DFT results

Compound, Space group, Method, Result
monoclinic BaIn11Ga, "C2/m, #12", r2SCAN, mean Bader basin volume (Ba) 30.5 Å³; mean Bader basin volume (In) 27.8 Å³; mean Bader basin volume (Ga) 21.7 Å³
rhombohedral C12H36GaI3O6S6, "R-3, #148", r2SCAN+rVV10, mean Bader basin volume (Ga) 6.9 Å³; mean Bader basin volume (H) 6.2 Å³; mean Bader basin volume (C) 11.2 Å³; mean Bader basin volume (O) 15.2 Å³; mean Bader basin volume (S) 16.8 Å³; mean Bader basin volume (I) 55.2 Å³
cubic iron triantimonide, "Im-3, #204", r2SCAN, mean Bader basin volume (Fe) 13.7 Å³; mean Bader basin volume (Sb) 27.7 Å³
CsHg2S2Cl, Pmmn, r2SCAN+rVV10, mean Bader basin volume (Cs) 36.8 Å³; mean Bader basin volume (Hg) 26.1 Å³; mean Bader basin volume (S) 29.3 Å³; mean Bader basin volume (Cl) 37.2 Å³
orthorhombic Tl2CuHgCl5, "Cmc21, #36", r2SCAN+rVV10, mean Bader basin volume (Tl) 29.0 Å³; mean Bader basin volume (Cu) 14.7 Å³; mean Bader basin volume (Hg) 20.1 Å³; mean Bader basin volume (Cl) 27.8 Å³
monoclinic Sr5AlI5, "C2/m, #12", r2SCAN+rVV10, mean Bader basin volume (Sr) 22.8 Å³; mean Bader basin volume (Al) 64.1 Å³; mean Bader basin volume (I) 56.0 Å³
tetragonal ordered Hf0.25Zr0.75Zn, "P4/mmm, #123", r2SCAN, mean Bader basin volume (Hf) 16.7 Å³; mean Bader basin volume (Zr) 16.8 Å³; mean Bader basin volume (Zn) 19.5 Å³
monoclinic Sc4GeAs2S, "P2/m, #10", r2SCAN, mean Bader basin volume (Sc) 11.1 Å³; mean Bader basin volume (Ge) 29.8 Å³; mean Bader basin volume (As) 29.6 Å³; mean Bader basin volume (S) 26.6 Å³
monoclinic Eu(SO4)Cl, "P21/c, #14", r2SCAN, mean Bader basin volume (Eu) 15.4 Å³; mean Bader basin volume (S) 3.4 Å³; mean Bader basin volume (Cl) 28.6 Å³; mean Bader basin volume (O) 14.6 Å³
tetragonal Ca2ZnGa, "P4/mmm, #123", r2SCAN, mean Bader basin volume (Ca) 15.1 Å³; mean Bader basin volume (Zn) 31.4 Å³; mean Bader basin volume (Ga) 35.6 Å³
orthorhombic YZn2Ga, "Amm2, #38", r2SCAN, mean Bader basin volume (Y) 16.1 Å³; mean Bader basin volume (Zn) 18.0 Å³; mean Bader basin volume (Ga) 20.7 Å³
RbGdO2, R-3m, r2SCAN, mean Bader basin volume (Rb) 23.5 Å³; mean Bader basin volume (Gd) 15.1 Å³; mean Bader basin volume (O) 16.1 Å³
orthorhombic RaSi6ON8, "Imm2, #44", r2SCAN, mean Bader basin volume (Ra) 28.3 Å³; mean Bader basin volume (Si) 3.1 Å³; mean Bader basin volume (O) 13.8 Å³; mean Bader basin volume (N) 16.4 Å³
C15H20N2O3, Cc, r2SCAN+rVV10, mean Bader basin volume (C) 9.7 Å³; mean Bader basin volume (H) 5.7 Å³; mean Bader basin volume (O) 17.8 Å³; mean Bader basin volume (N) 12.7 Å³
orthorhombic KGe3AsP2, "Pmc21, #26", r2SCAN+rVV10, mean Bader basin volume (K) 23.0 Å³; mean Bader basin volume (Ge) 21.3 Å³; mean Bader basin volume (As) 28.9 Å³; mean Bader basin volume (P) 30.8 Å³
orthorhombic La2PdSi, "Amm2, #38", r2SCAN, mean Bader basin volume (La) 24.6 Å³; mean Bader basin volume (Pd) 28.1 Å³; mean Bader basin volume (Si) 28.0 Å³